Computed values

RbSO2Br in #59 by r2SCAN+rVV10 → unit cell volume 234.6 Å³, number of atoms in the cell 10, volume per atom 23.46 Å³
RbKAuBi in P2$_{1}$/m by r2SCAN+rVV10 → cell volume V (8 atoms) 289.4 Å³
NbV2O6 in P1 by r2SCAN+U → unit cell volume 103.0 Å³, number of atoms in the cell 9, volume per atom 11.45 Å³
YRhPdIn in F$\bar{4}$3m by BEEF-vdW → cell volume V (16 atoms) 310.3 Å³
YPt3B in P4mm by DFT (r2SCAN) → cell volume V (5 atoms) 79.05 Å³
ordered Sn$_{0.5}$Si$_{0.5}$C$_{3}$ in Amm2 by r2SCAN+rVV10 → cell volume V (16 atoms) 251.4 Å³, volume per atom 15.71 Å³
ordered Al$_{0.25}$Ga$_{0.75}$Bi in P$\bar{4}$3m by PET-MAD-S 1.6 (machine-learned potential) → cell volume (8 atoms) 257.7 Å³
HfMoZrWO$_{8}$ in P2 by DFT (LDA) (remark: doubtful) → volume of the unit cell 156.0 Å³, number of atoms in the cell 12
AgInS2O8 in C2/m by mBEEF → volume of the unit cell 346.9 Å³, number of atoms in the cell 24
Ga$_{4}$NAs$_{2}$Sb in I$\bar{4}$2m by PET-OMat-S (machine-learned potential) → cell volume V 338.9 Å³, number of formula units Z 2, volume per atom 21.18 Å³
ordered In$_{0.5}$Ga$_{0.5}$Te in Cmc2$_{1}$ by DFT (r2SCAN) → unit cell volume 1665 Å³, number of atoms in the cell 48
HfZr$_{7}$C$_{6}$N$_{2}$ in C2/m by DFT-PBEsol → cell volume (32 atoms) 398.0 Å³
Nb6MnIn in Pm-3 by DFT (r2SCAN) → conventional cell volume 143.8 Å³, number of formula units Z 1
BiIn$_{3}$Se$_{6}$ in P2$_{1}$/m by r2SCAN+rVV10 → cell volume (20 atoms) 534.4 Å³
La$_{6}$Rh$_{3}$Zn in P2$_{1}$/m by DFT (r2SCAN) → cell volume 597.0 Å³, number of formula units Z 2
4H-SnS$_{2}$ in P6$_{3}$mc by PBE+D3(BJ) → unit cell volume 135.4 Å³, number of atoms in the cell 6